{"formula": "Hf1 O4 Zr1", "sg": "Pc", "case": "complex of substitutional aluminum on the hafnium site and substitutional aluminum on the hafnium site, an ordered alloy", "xc": "PBE0", "remark": "the host may rearrange around Al_Hf–Al_Hf(0)", "(0/2−) thermodynamic transition level above the valence band edge [eV]": 2.08}
{"formula": "Ba1 O2 Sr1", "sg": "R-3m", "case": "substitutional nitrogen on the oxygen site", "xc": "DFT-HSE06", "remark": "further charges may be stable", "(0/−) thermodynamic transition level above the valence band edge [eV]": 2.45, "(0/−) thermodynamic transition level below the conduction band edge [eV]": 1.55}
{"formula": "Cu1 La1 S1 Te1", "sg": "P2₁/c", "case": "sulfur monovacancy", "xc": "r2SCAN with HSE06 band edges", "remark": "further charges may be stable", "(2+/+) thermodynamic transition level above the valence band edge [eV]": 0.55, "(2+/+) thermodynamic transition level below the conduction band edge [eV]": 0.51, "(+/0) thermodynamic transition level above the valence band edge [eV]": 0.69, "(+/0) thermodynamic transition level below the conduction band edge [eV]": 0.38}
{"formula": "Ge1 Mg2 N4 Si1", "sg": "Pmn2₁", "case": "substitutional antimony on the germanium site", "xc": "DFT-HSE06", "(+/0) thermodynamic transition level above the valence band edge [eV]": 2.98, "(+/0) thermodynamic transition level below the conduction band edge [eV]": 0.99, "(0/−) thermodynamic transition level above the valence band edge [eV]": 3.22, "(0/−) thermodynamic transition level below the conduction band edge [eV]": 0.75}
{"formula": "Ca1 O8 V2 Zr1", "sg": "I-4m2", "case": "substitutional lithium on the calcium site", "xc": "r2SCAN with HSE06 band edges", "(0/−) thermodynamic transition level above the valence band edge [eV]": 0.80, "(0/−) thermodynamic transition level below the conduction band edge [eV]": 3.18}
{"formula": "ZB GaAs", "case": "complex of substitutional zinc on the gallium site and a hydrogen interstitial", "xc": "DFT-r2SCAN", "remark": "at or just beyond a band edge in HSE06", "(0/2−) thermodynamic transition level above the valence band edge [eV]": 1.22}
{"formula": "Dy2 O1 S2", "sg": "P2₁/c", "case": "substitutional magnesium on the dysprosium site, site 4e at 0.08 0.14 0.32", "xc": "r2SCAN with HSE06 band edges", "remark": "further charges may be stable; 4f levels left out", "(0/−) thermodynamic transition level above the valence band edge [eV]": 0.36, "(0/−) thermodynamic transition level below the conduction band edge [eV]": 3.18}
{"formula": "F5 Sr1 Y1", "sg": "C2/c", "case": "substitutional zirconium on the yttrium site", "xc": "DFT-HSE06", "(+/0) thermodynamic transition level above the valence band edge [eV]": 7.10, "(+/0) thermodynamic transition level below the conduction band edge [eV]": 2.38, "(0/−) thermodynamic transition level above the valence band edge [eV]": 9.18, "(0/−) thermodynamic transition level below the conduction band edge [eV]": 0.31}
{"formula": "NH4CsF2", "sg": "Pnma", "case": "interstitial F", "xc": "DFT-HSE06", "(+/0) thermodynamic transition level above the valence band edge [eV]": 2.54, "(+/0) thermodynamic transition level below the conduction band edge [eV]": 5.18, "(0/−) thermodynamic transition level above the valence band edge [eV]": 2.81, "(0/−) thermodynamic transition level below the conduction band edge [eV]": 4.91}
{"formula": "Cu1 In1 Mg2 S4", "sg": "I-42m", "case": "copper monovacancy", "xc": "r2SCAN with HSE06 band edges", "remark": "further charges may be stable", "(0/−) thermodynamic transition level above the valence band edge [eV]": 0.45, "(0/−) thermodynamic transition level below the conduction band edge [eV]": 1.96}
{"formula": "chalcopyrite CuAlSe₂", "case": "selenium-on-aluminum antisite defect", "xc": "DFT-HSE06", "(2−/3−) thermodynamic transition level above the valence band edge [eV]": 2.06, "(2−/3−) thermodynamic transition level below the conduction band edge [eV]": 0.22}
{"formula": "As3 Be2 P1 Sn2", "sg": "C2", "case": "substitutional aluminum on the beryllium site", "xc": "r2SCAN with HSE06 band edges", "(+/0) thermodynamic transition level above the valence band edge [eV]": 1.34, "(+/0) thermodynamic transition level below the conduction band edge [eV]": 0.03}